DFT results

At the r2SCAN+rVV10 level, SrPb5S6 (C2/m) shows an energy above hull (E_hull) of 6 meV/atom, an energy of cohesion of 3.96 eV atom⁻¹, a D_calc of 6.89 g/cm3 and a formation energy per atom including spin-orbit coupling of -0.869 eV atom⁻¹.